{"compound": "W3MoCu2Co10", "space_group": "P4/mmm", "method": "PBEsol+DMFT", "Sommerfeld coefficient γ [mJ/(mol K²)]": 55.47}
{"compound": "VMoNi14", "space_group": "P4/mmm", "method": "r2SCAN", "formation energy relative to the convex hull [meV/atom]": 33, "crystal binding energy relative to isolated atoms [eV atom⁻¹]": 4.75, "electronic density of states at the Fermi level N(EF) [per eV per atom]": 0.97, "Sommerfeld parameter γ from the bare DOS at EF [mJ/(mol K²)]": 36.5, "D_calc [g cm⁻³]": 9.25}